MACE-MPA-0 (machine-learned potential) run on trigonal Pb3Se9Ti2Zr (space group P-3m1) finished: volume of the unit cell = 406.3 Å³, number of atoms in the cell = 15, volume per atom = 27.09 Å³
r2SCAN meta-GGA run on rhombohedral CaPbTe2 (space group R-3m) finished: volume of the unit cell (hexagonal axes, Z = 3) = 407.6 Å³
PET-OMAD-S (machine-learned potential) run on TiPN3 (space group Amm2) finished: volume of the unit cell (Z = 2) = 127.5 Å³, volume per atom = 12.75 Å³
r2SCAN meta-GGA run on YMoO4 (space group I41/a) finished: volume of the unit cell (Z = 4) = 297.8 Å³